LaFeB2 (P41) | DFT (PBE) | unit cell volume (16 atoms): 245.6 Å³
MgSn2S2Se (I4mm) | PET-OMAD-S (machine-learned potential) | unit cell volume: 277.1 Å³ | number of atoms in the cell: 12
Cr3Co (Pm-3n) | MACE-MPA-0 (machine-learned potential) | unit cell volume (8 atoms): 92.47 Å³
double perovskite Cs2AgInBr6 (Fm-3m) | SevenNet-l3i5 (machine-learned potential) | unit cell volume: 1415 Å³ | number of atoms in the cell: 40
Y3AlO (Pm-3m) | DFT (r2SCAN) | unit cell volume: 105.1 Å³ | number of atoms in the cell: 5
CuPt-type In0.5Ga0.5P | DFT (r2SCAN) | unit cell volume (hexagonal axes): 275.4 Å³ | number of atoms in the cell: 12
Na5CaSnSb (Pmm2) | r2SCAN+rVV10 | unit cell volume (Z = 1): 215.0 Å³
MgLa2O4 (Cmce) | DFT (r2SCAN) | unit cell volume (Z = 4): 383.4 Å³ | volume per atom: 13.69 Å³